Calculated properties

A (001)-oriented surface of MnAu2Sn6 intermetallic [Immm, no. 71] (7.1 Å thick film) was studied in PBEsol, where its density of states within about 0.2 eV of the Fermi level equals 0.727 states/eV per atom, its spin polarisation near the Fermi level equals -29.58 % and its largest spin moment on one atom equals 2.637 μB.